DFT results

Within r²SCAN, Co$_{5}$Ni$_{3}$B$_{4}$ (space group No. 38) is found to have a cell volume (24 atoms) of 205.7 Å³.